Computed values

Q: What does r2SCAN give for N6Zn (C2)?
A: The maximum Pockels coefficient r_max is 2.10 pm/V, the maximum n³r is 10.4 pm/V and the largest electro-optic n³r normalised to the permittivity along the field is 2.28 pm/V.

Task: estimate the r2SCAN result for LaO3Y (C2).
Answer: maximum Pockels coefficient r_max 0.49 pm/V, maximum n³r 3.79 pm/V and largest electro-optic n³r normalised to the permittivity along the field 0.25 pm/V

Task: estimate the r²SCAN and r²SCAN+rVV10 result for ZnGa2Te2S2 (P1).
Answer: maximum Pockels coefficient r_max 6.80 pm/V, maximum n³r 150 pm/V and largest electro-optic n³r normalised to the permittivity along the field 14.0 pm/V

Q: What does r2SCAN give for BeSe2Zn (Pmc21)?
A: The maximum Pockels coefficient r_max is 1.22 pm/V, the maximum n³r is 18.1 pm/V and the largest electro-optic n³r normalised to the permittivity along the field is 2.06 pm/V.

Task: estimate the r²SCAN and r²SCAN+rVV10 result for BaCa2SbAs (P4mm).
Answer: maximum Pockels coefficient r_max 6.29 pm/V, maximum n³r 96.6 pm/V and largest electro-optic n³r normalised to the permittivity along the field 8.22 pm/V

Task: estimate the r2SCAN result for CdClO15Rb4V5 (P4).
Answer: maximum Pockels coefficient r_max 4.54 pm/V, maximum n³r 26.1 pm/V and largest electro-optic n³r normalised to the permittivity along the field 2.88 pm/V

Task: estimate the r2SCAN result for F6KNaSn (Pna21).
Answer: maximum Pockels coefficient r_max 0.39 pm/V, maximum n³r 1.02 pm/V and largest electro-optic n³r normalised to the permittivity along the field 0.20 pm/V

Q: What does r2SCAN give for BaYMgNbO6 (P1)?
A: The maximum Pockels coefficient r_max is 4.47 pm/V, the maximum n³r is 38.6 pm/V and the largest electro-optic n³r normalised to the permittivity along the field is 2.01 pm/V.

Q: What does r2SCAN give for AgCuS (Cmcm)?
A: The maximum Pockels coefficient r_max is 0.00 pm/V, the maximum n³r is 0.00 pm/V and the largest electro-optic n³r normalised to the permittivity along the field is 0.00 pm/V.

Q: What does r2SCAN give for LaMgO6SrTa (Pc)?
A: The maximum Pockels coefficient r_max is 5.55 pm/V, the maximum n³r is 46.7 pm/V and the largest electro-optic n³r normalised to the permittivity along the field is 1.85 pm/V.

Task: estimate the r2SCAN result for Na2S4O6·2H2O (C2).
Answer: maximum Pockels coefficient r_max 2.75 pm/V, maximum n³r 11.1 pm/V and largest electro-optic n³r normalised to the permittivity along the field 2.11 pm/V

Task: estimate the r2SCAN result for MoO3 (R3c).
Answer: maximum Pockels coefficient r_max 36.1 pm/V, maximum n³r 422 pm/V and largest electro-optic n³r normalised to the permittivity along the field 24.2 pm/V

Q: What does r2SCAN give for Ca2N8Si5 (Cc)?
A: The maximum Pockels coefficient r_max is 0.62 pm/V, the maximum n³r is 5.15 pm/V and the largest electro-optic n³r normalised to the permittivity along the field is 0.40 pm/V.

Q: What does r²SCAN and r²SCAN+rVV10 give for YGaS3 (Ama2)?
A: The maximum Pockels coefficient r_max is 3.48 pm/V, the maximum n³r is 44.1 pm/V and the largest electro-optic n³r normalised to the permittivity along the field is 4.10 pm/V.

Task: estimate the r2SCAN result for AgCuLa2O2Te2 (P-4m2).
Answer: maximum Pockels coefficient r_max 1.58 pm/V, maximum n³r 35.1 pm/V and largest electro-optic n³r normalised to the permittivity along the field 1.84 pm/V

Q: What does r2SCAN give for BCl2CsO3Zn2 (R32)?
A: The maximum Pockels coefficient r_max is 0.52 pm/V, the maximum n³r is 1.95 pm/V and the largest electro-optic n³r normalised to the permittivity along the field is 0.43 pm/V.

Q: What does r2SCAN give for La3O12Sc4Y (Pm)?
A: The maximum Pockels coefficient r_max is 0.75 pm/V, the maximum n³r is 7.29 pm/V and the largest electro-optic n³r normalised to the permittivity along the field is 0.25 pm/V.

Task: estimate the r²SCAN and r²SCAN+rVV10 result for C12H6N4O2Zn (Pc).
Answer: maximum Pockels coefficient r_max 1.28 pm/V, maximum n³r 10.3 pm/V and largest electro-optic n³r normalised to the permittivity along the field 2.55 pm/V

Task: estimate the r2SCAN result for BiCa2NbO6 (Cmc21).
Answer: maximum Pockels coefficient r_max 2.14 pm/V, maximum n³r 14.9 pm/V and largest electro-optic n³r normalised to the permittivity along the field 0.94 pm/V

Q: What does r2SCAN give for Mg2N3P (Cmc21)?
A: The maximum Pockels coefficient r_max is 1.38 pm/V, the maximum n³r is 11.2 pm/V and the largest electro-optic n³r normalised to the permittivity along the field is 0.87 pm/V.

Q: What does r2SCAN give for AsO5Sb (P212121)?
A: The maximum Pockels coefficient r_max is 0.57 pm/V, the maximum n³r is 3.21 pm/V and the largest electro-optic n³r normalised to the permittivity along the field is 0.44 pm/V.

Task: estimate the r²SCAN and r²SCAN+rVV10 result for ordered Mg0.75Zn0.25Se (P-43m).
Answer: maximum Pockels coefficient r_max 0.72 pm/V, maximum n³r 7.39 pm/V, largest electro-optic n³r normalised to the permittivity along the field 1.01 pm/V and RI 2.169

Task: estimate the r²SCAN and r²SCAN+rVV10 result for As4Ba3P2Sr3 (P-62m).
Answer: maximum Pockels coefficient r_max 2.18 pm/V, maximum n³r 33.8 pm/V and largest electro-optic n³r normalised to the permittivity along the field 3.36 pm/V

Task: estimate the r²SCAN and r²SCAN+rVV10 result for MoSe2 (P-6m2).
Answer: maximum Pockels coefficient r_max 0.01 pm/V, maximum n³r 0.69 pm/V and largest electro-optic n³r normalised to the permittivity along the field 0.04 pm/V